DFT results

Formula & Symmetry & System & Theory & Result \\
\hline
tetragonal intermetallic ZrNi2Ga2 & P4/nmm & - & r²SCAN & Zr 4d PDOS per atom integrated over occupied states 2.9; normalized first moment of the occupied Zr 4d projected density of states about E_F -2.21 eV; Ni 3d PDOS per atom integrated over occupied states 8.8; normalized first moment of the occupied Ni 3d projected density of states about E_F -2.09 eV; Ga 4s PDOS per atom integrated over occupied states 1.2; normalized first moment of the occupied Ga 4s projected density of states about E_F -7.11 eV \\
tetragonal intermetallic NbIrGa5 & P4/mmm & 15 GPa & MGGAC & density of states within about 0.2 eV of the Fermi energy 0.405 states/eV per atom \\
orthorhombic BaAg2SiS4 (001) surface & I222 & top layer Ag, then 2 S & r²SCAN & γ_surf 0.4 J/m² \\
hexagonal intermetallic ZrCo2 & P63/mmc & - & r²SCAN & volume magnetization μ_0M 0.64 T; spin polarization ratio at the Fermi level -37 % \\